trigonal Mo₂Nb₂CN₃ (No. 156) by PBEsol+DMFT => electronic heat capacity coefficient γ 5.752 mJ/(mol K²)
orthorhombic Cr₂EuCeO₆ (No. 44) by r²SCAN+U => energy above hull 7 meV/atom, states at Fermi level 0.93 per eV per atom, unenhanced Sommerfeld coefficient 21.9 mJ/(mol K²), density 7.17 g/cm³